First-principles data

Crystal  Symmetry  Case  Method  Remark  Result
Sc$_4$SiCBi  Cmcm, no. 63  -  r2SCAN  -  bulk modulus 87 GPa
Ba$_4$N$_2$BrCl  R-3m, no. 166  -  r²SCAN+rVV10  -  cohesive energy 4.24 eV/atom; density 5.13 g/cm³
AgLaBaSe$_2$S  Cmcm, no. 63  Se-site F  r²SCAN+rVV10 with HSE06 band edges  further charges may be stable  emission width at 300 K (hole capture at charge -1) 0.43 eV
Sn$_2$PTe  R-3m, no. 166  -  r²SCAN+rVV10  -  interband ε2 (0.5 eV) 36; interband ε2 (0.75 eV) 7.5; interband ε2 (1 eV) 3.8; interband ε2 (1.25 eV) 15; interband ε2 (1.5 eV) 40; interband ε2 (2 eV) 45
Rb2LiCrI6  C2/m  -  r²SCAN+U+rVV10 shifted to the HSE06 gap  -  refractive index at 589 nm (at 39° from c) 2.22; refractive index at 589 nm (at 30° from a) 2.40; refractive index at 589 nm (along b) 2.41
AuNiV$_3$  I4mm, no. 107  -  r²SCAN + SOC  -  orbital moments (spins along c, Ni) 0.010 μB; orbital moments (spins along [110], Ni) 0.008 μB
Tl$_2$SiS$_3$  C2/m, no. 12  -  r2SCAN  -  volume 27.1 Å³ per atom
beta-indium(II) selenide  P6$_3$/mmc, no. 194  -  r²SCAN's bands fitted to HSE06's (with spin-orbit coupling)  -  band gap of the bands used, in HSE06 with spin-orbit coupling 1.09 eV
Nb$_3$BiO$_9$  P2$_1$/m, no. 11  -  r2SCAN  -  shear modulus 75.1 GPa; Young's modulus 186 GPa; Poisson ratio 0.24; density 6.27 g/cm³; hydrostatic bulk modulus 116 GPa; universal anisotropy index 0.77
Pd$_3$Ir$_3$Ge$_2$Si  Amm2, no. 38  -  OFR2  -  volume 14.6 Å³ per atom
InNiO$_3$  Cmcm, no. 63  -  r²SCAN+U  -  net moment 0.00 μB per atom
HfLa$_3$N$_4$  Pmn2$_1$, no. 31  -  r2SCAN  -  net spin moment (with spin-orbit coupling) 0.78 μB per formula unit
Sm$_3$K$_9$Si$_{12}$O$_{32}$F$_2$  P-1, no. 2  -  r2SCAN  -  hole mass (at 3° from a) 2.8 m_e; hole mass (at 4° from the normal to the ac plane) 38 m_e
SnV4S8  F-43m  -  r2SCAN  -  volume 19.1 Å³ per atom
yttrium orthoborate  R-3c, no. 167  -  r²SCAN shifted to the HSE06 gap  -  refractive index at long wavelengths 1.74; electronic permittivity 3.02; refractive index at 589 nm 1.75; birefringence at long wavelengths 0.053; birefringence at 589 nm 0.055; Abbe number 63
InAs(110)/K$_2$O(110)  -  -  r²SCAN+rVV10  -  work of separation 1.24 J/m²; shortest distance across 2.13 Å; interface dipole 3.65 eV
cubic BaF2  Fm-3m  -  r2SCAN  -  electron density of states mass 0.51 m_e; effective density of conduction states at 300 K 9.1e+18 per cm³; distance to the next conduction band 2.43 eV; hole mass 4.7 m_e; hole density of states mass 25 m_e; effective density of valence states at 300 K 3.1e+21 per cm³
ZrNaCsCl$_6$  P-31c, no. 163  -  r²SCAN+rVV10  -  hole mass (in the ab plane) 24 m_e; hole mass (along c) 26 m_e
SrGeV$_2$O$_8$  C2/m, no. 12  -  r²SCAN shifted to the HSE06 gap  -  refractive index at long wavelengths 1.95; electronic permittivity 3.79; refractive index at 589 nm 1.99; birefringence at long wavelengths 0.084; birefringence at 589 nm 0.088; Abbe number 28
Al$_2$PtPdCa  P4/nmm, no. 129  -  r2SCAN  metallic, and in good metals electrons carry most of the heat  bulk over shear modulus 4.95; longitudinal sound speed 4.37 km/s; transverse sound speed 1.74 km/s; mean sound speed 1.97 km/s; Debye temperature 221 K; minimum lattice thermal conductivity 0.62 W/(m K)
CuRh$_4$Ti$_3$  P4/mmm, no. 123  -  r2SCAN  -  reflectance (450 nm) 56 %; reflectance (550 nm) 52 %; reflectance (633 nm) 52 %; reflectance (650 nm) 52 %
Fe$_2$NiI$_8$  C2/m, no. 12  -  r²SCAN+U+rVV10  -  net moment 0.00 μB per atom
PdSnSe  Pca21  -  r2SCAN  -  energy of formation -0.52 eV per atom
MnNa$_2$Ge$_2$S$_6$  Cc, no. 9  -  HSE06  -  calculated band gap 3.20 eV